We ran r²SCAN+rVV10 on tetragonal PbTiO3(100) on wurtz-kesterite Ag2ZnSiS4(010) and found that its work per unit area to separate the interface into two free surfaces is 0.68 J m-2, its minimum interfacial distance is 1.93 Å and its interfacial dipole energy is -1.16 eV.

When BaLu2O4 (space group Fd-3m) is calculated with GGA-PBEsol, the softest optical mode frequency at q = 0 (negative if unstable) is 82.73 cm^-1, the orientationally averaged electronic relative permittivity εr,∞ is 4.141, the κl,avg (300 K) is 7.634 W/(m K), the κl,avg (300 K, no isotope scattering) is 7.642 W/(m K), the zero-frequency electronic refractive index (directional average) is 2.035 and the linear birefringence (e-ray index minus o-ray index) is 0.000.

When triclinic C9H14N4O (space group #2) is calculated with r²SCAN+rVV10, the per-atom electron population of the occupied C(2p) states is 2.8, the band center ε_2p − E_VBM of occupied C states is -5.19 eV, the per-atom electron population of the occupied H(1s) states is 0.7, the band center ε_1s − E_VBM of occupied H states is -5.61 eV, the per-atom electron population of the occupied O(2p) states is 4.1 and the band center ε_2p − E_VBM of occupied O states is -5.94 eV.

When monoclinic Ba6SeS5 (space group #12) (300 K) is calculated with r²SCAN+rVV10, the phonon thermal conductivity along the a axis is 5.5 W/(m K), the lattice contribution to the b-axis thermal conductivity is 5.1 W/(m K) and the LTC along the c-axis is 5.6 W/(m K).